Calculations on a film of CuGaO₂ (011̄2) (R3̄m) on MoTe₂ (0001) (P6₃/mmc) with r²SCAN+rVV10 with HSE06 band edges yield a barrier height for holes going from CuGaO₂ to MoTe₂ of -0.238 eV and a barrier height for electrons going from MoTe₂ to CuGaO₂ of 0.993 eV.
Calculations on a film of AlSb (110) (F4̄3m) on AgInSe₂ (110) (I4̄2d), lattice match 4 with r²SCAN+rVV10 with dielectric-dependent hybrid r²SCAN band edges (remark: this method missed its lab check) yield a barrier height for holes going from AlSb to AgInSe₂ of 0.87 eV and a barrier height for electrons going from AgInSe₂ to AlSb of 1.50 eV.
Calculations on a film of YCuS₂ (100) (Pnma) on CdTe (100) (F4̄3m) with r²SCAN+rVV10 with HSE06 band edges yield a barrier height for holes going from YCuS₂ to CdTe of -0.634 eV and a barrier height for electrons going from CdTe to YCuS₂ of 0.726 eV.
Calculations on a film of CsH (110) (Fm3̄m) on La₂Hf₂O₇ (110) (Fd3̄m) with r²SCAN+rVV10 with HSE06 band edges yield a barrier height for holes going from CsH to La₂Hf₂O₇ of 2.27 eV and a barrier height for electrons going from La₂Hf₂O₇ to CsH of -0.42 eV.